rVV10 run on Ge2Bi2Se5 in R3m finished: volume = 28.1 Å³/atom
DFT-r2SCAN run on Sn2InMg2 in P4/mbm, no. 127 finished: wavelength (dip in reflectance) = 480 nm, reflectance (dip in reflectance) = 70 %
r2SCAN+rVV10 with HSE06 band edges run on orthorhombic perovskite-type SrHfO3(001)/V(110) interface finished: electron barrier = 1.06 eV
r2SCAN+U run on Cs2NiCoO4 in P-1 finished: density = 5.20 g/cm³, energy above competing phases = 87 meV/atom
DFT-r2SCAN run on Rb2SrCaF6 in P21/c finished: energy above hull = 24 meV/atom, cohesive energy = 4.75 eV/atom, density = 3.64 g/cm³
r2SCAN+rVV10 run on VPu2Rb2Se6 in C2/m, no. 12 finished: energy above hull = 56 meV/atom, cohesive energy = 4.26 eV/atom, density = 5.81 g/cm³, formation energy with spin-orbit coupling = -1.518 eV/atom
DFT-r2SCAN run on Al7Cu2Co in P4/mnc, no. 128, isolated Nb impurity (remark: it replaces Al; with a chemical potential of -0.07 eV for the replaced atom) finished: heat of solution from its element = 0.36 eV
r2SCAN+rVV10 with HSE06 band edges run on ZrO2(−111) (baddeleyite type)/Sn(100) interface finished: electron barrier = 1.29 eV
DFT-r2SCAN run on AuAgPtPd in R3m, no. 160 finished: reflectance (450 nm) = 59 %, reflectance (550 nm) = 66 %, reflectance (633 nm) = 69 %, reflectance (650 nm) = 70 %
r2SCAN+rVV10 run on InK6S4Cl in P63mc, no. 186 finished: nearest neighbours (In–S) = 2.46 Å, nearest neighbours (K–Cl) = 2.98 Å, nearest neighbours (K–S) = 3.21 Å
DFT-r2SCAN run on CrCo3Se4 in P-43m, no. 215 finished: Curie Weiss temperature = -1330 K
SevenNet-l3i5 (machine-learned potential) run on Hg5Se4Te in P3m1, no. 156 finished: formation energy = -0.19 eV/atom
rev-vdW-DF2 run on Bi2In2Sb2S9 in C2/m finished: electron effective mass = 0.25 m_e
r2SCAN+U run on Mn3FeCr2P6O24 in P1, no. 1 finished: distance to the next valence band of its spin = 0.01 eV
HSE06 + spin-orbit coupling run on Al2Te5 in I4/m finished: undoped Seebeck coefficient (a, 900 K) = 146 μV/K, undoped Seebeck coefficient (c, 900 K) = -458 μV/K
DFT-r2SCAN run on Ba2SiO2S2 in P21/m finished: electrons per atom (filled shells, Ba 5p) = 5.9, band centre from the valence band top (filled shells, Ba 5p) = -11.54 eV, electrons per atom (filled shells, Si 3p) = 1.3, band centre from the valence band top (filled shells, Si 3p) = -4.32 eV, electrons per atom (filled shells, O 2p) = 5.2, band centre from the valence band top (filled shells, O 2p) = -2.69 eV
DFT-r2SCAN run on GaY3S6 in Cmc21, no. 36 finished: magnetic moment = 0.00 μB/atom
a learned potential run on a-SiScOx (Si:Sc = 90:10) finished: density = 2.290 g/cm³, number density = 66.718 atoms/nm³, mean coordination of the cations = 4.105
DFT-HSE06 run on ZnAgCaSi2 in I-4m2, no. 119 finished: volume = 18.7 Å³/atom
GW (G₀W₀@r2SCAN) run on Sn2ZnMg3O8 in Imm2, no. 44 finished: theoretical widest gap near the Fermi level = 4.628 eV, theoretical gap between filled and empty levels = 4.628 eV
DFT-HSE06 run on GaHg2CuSe3S in Cm, no. 8 finished: theoretical smallest direct gap = 0.572 eV
DFT-r2SCAN run on PdIrLaSb2 in P4/nmm, no. 129 finished: density of states within about 0.2 eV of the Fermi level = 0.385 states/eV per atom
DFT-r2SCAN run on Cu2RhTa in I-4m2, no. 119 finished: mean Bader basin volume (Ta) = 13.3 Å³, mean Bader basin volume (Rh) = 16.8 Å³, mean Bader basin volume (Cu) = 12.0 Å³
DFT-r2SCAN run on MgSc2ZrO in P4/mmm finished: volume = 18.0 Å³/atom